Simulation summary

1. GeS6Zn4 (I-42d): HSE06 theoretical bandgap 3.2 eV
2. strontium hexafluorosilicate (11-20) surface (R-3m): r2SCAN+rVV10 surface ionization potential 9.5 eV
3. HgK2O6Se2 (R-3m): r2SCAN electric field gradient (EFG) V_zz at oxygen nuclei 12.8 ×10²¹ V/m², electric field gradient asymmetry η at the oxygen nucleus 0.28, magnitude of C_Q(O) 7.92 MHz, highest zero-field quadrupole resonance frequency of the O nuclei 2.34 MHz
4. Ba(110) on Nb2C(01−12) (anti-CdI2 structure): r2SCAN+rVV10 W_sep 1.59 J/m², work of adhesion (limited to the metal's work of cohesion) 0.798 J/m², Young contact angle θ_Y 0 deg, film–substrate separation 2.30 Å
5. Ta4Ru intermetallic (R-3m), (01-18) surface plane: r2SCAN E_surf 3.0 J/m²
6. B3Ca5FO9 (Cm): PBEsol median optical transition energy 10.14 eV
7. CaTi4O9 (P4/n), (001) surface: r2SCAN surface ionization potential 6.5 eV
8. Rh2CdGa3 (Fmmm): PET-MAD-S 1.6 (machine-learned potential) lowest zone-centre optic mode frequency (negative when imaginary) -44.21 cm-1
9. ZrFeCo intermetallic (Imma): r2SCAN electric field gradient (EFG) V_zz at zirconium nuclei 2.02 ×10²¹ V/m², electric field gradient asymmetry η at the zirconium nucleus 0.54, magnitude of C_Q(Zr) 8.60 MHz, highest zero-field quadrupole resonance frequency of the Zr nuclei 2.45 MHz, electric field gradient (EFG) V_zz at iron nuclei -3.64 ×10²¹ V/m², electric field gradient asymmetry η at the iron nucleus 0.03
10. HfSe2.667S0.333 (P21/m), random alloy: HSE06 energy gap to the conduction band edge at the zone-boundary point k = (0.5, 0, −0.5) 1.11 eV, energy gap to the conduction band edge at the zone-boundary point k = (0, 0, 0.5) 1.39 eV
11. palladium(II) bromide (Pnnm), temperature: 600, bands: hse06, carriers: electrons, doping: 19: strained cells' levels (r2SCAN, without spin-orbit coupling) deformation potential Ξ of the conduction band 0.5 eV
12. Sm4O4Se3 (Amm2), electrons: HSE06 Seebeck coefficient at 600 K and a carrier concentration of 1e+18 cm⁻³ -571 μV K⁻¹, Seebeck coefficient at 600 K and a carrier concentration of 1e+19 cm⁻³ -375 μV K⁻¹, Seebeck coefficient at 600 K and a carrier concentration of 1e+20 cm⁻³ -194 μV K⁻¹, Seebeck coefficient at 600 K and a carrier concentration of 1e+21 cm⁻³ -60 μV K⁻¹
13. Zr2Mn17 intermetallic (Cm): r2SCAN density of states at the Fermi energy 0.66 per eV per atom
14. MgCdPd4Ga2 (P4/mmm): PBEsol bulk modulus 144 GPa
15. AgP2O6 (Cmcm): r2SCAN elastic constant C44 44.9 GPa, elastic constant C55 0.3 GPa, elastic constant C66 46.5 GPa
16. TiW intermetallic (P2_1/m), (100) surface plane, top layer Ti, then W, Ti and W: r2SCAN m_loc of the uppermost Ti sites 0.45 μB